Compound & Space group & Method & Theoretical lowest direct bandgap [eV] \\
\hline
ordered In$_{0.75}$Al$_{0.25}$Se & #156 & hybrid DFT (HSE06) & 1.60 \\